First-principles data

When titanium vanadium molybdenum selenide (Ti$_{2}$VMoSe$_{8}$) (Cm) is calculated with r²SCAN+rVV10, the V-site bond length averaged over the 6 nearest neighbours is 2.506 Å.